crystal & space group & functional & result \\
\hline
LuNa$_3$At$_6$ & C2, #5 & r²SCAN+rVV10 & energy above hull (E$_{hull}$) 16 meV per atom; density 6.29 g/cm3; DFT+SOC formation energy -1.109 eV/atom \\
BiEuO$_2$I & P2$_1$/m, #11 & r²SCAN & energy above hull (E$_{hull}$) 47 meV per atom; atomisation energy per atom 4.25 eV/atom; density 7.04 g/cm3; DFT+SOC formation energy -1.885 eV/atom \\
AlAg$_7$F$_{12}$ & P-1, #2 & r²SCAN & energy above hull (E$_{hull}$) 18 meV per atom; atomisation energy per atom 3.46 eV/atom; density 6.17 g/cm3 \\
Nb$_6$CoBa$_8$O$_{24}$ & P-3m1, #164 & r²SCAN+U & energy above hull (E$_{hull}$) 0.0 meV per atom; density 6.32 g/cm3 \\
PoBr & C2/m, #12 & r²SCAN+rVV10 & energy above hull (E$_{hull}$) 18 meV per atom; atomisation energy per atom 2.29 eV/atom; density 6.94 g/cm3; DFT+SOC formation energy -0.304 eV/atom \\
C10H16MgO14 & P2/m & r²SCAN+rVV10 & energy above hull (E$_{hull}$) 81 meV per atom; atomisation energy per atom 4.78 eV/atom; density 1.78 g/cm3 \\
Pa$_2$CeRb$_3$Te$_6$ & C2/m, #12 & r²SCAN+rVV10 & energy above hull (E$_{hull}$) 27 meV per atom; atomisation energy per atom 4.26 eV/atom; density 5.85 g/cm3; DFT+SOC formation energy -1.282 eV/atom \\
Bi$_6$CdO$_{20}$P$_4$ & P-1, #2 & r²SCAN & energy above hull (E$_{hull}$) 0.0 meV per atom; atomisation energy per atom 4.69 eV/atom; density 7.20 g/cm3; DFT+SOC formation energy -1.845 eV/atom \\
AlAuTe$_2$ & P1, #1 & r²SCAN+rVV10 & energy above hull (E$_{hull}$) 56 meV per atom; atomisation energy per atom 3.43 eV/atom; density 6.51 g/cm3; DFT+SOC formation energy -0.281 eV/atom \\
chromium tantalate & P2$_1$/c, #14 & r²SCAN+U & energy above hull (E$_{hull}$) 13 meV per atom; density 7.51 g/cm3; DFT+SOC formation energy -2.859 eV/atom \\
FrLiWO4 & I-4 & r²SCAN+U & energy above hull (E$_{hull}$) 0.0 meV per atom; density 5.30 g/cm3 \\
ZnLaCa$_2$ & I4/mmm, #139 & r²SCAN & energy above hull (E$_{hull}$) 5 meV per atom; atomisation energy per atom 2.55 eV/atom; density 3.48 g/cm3 \\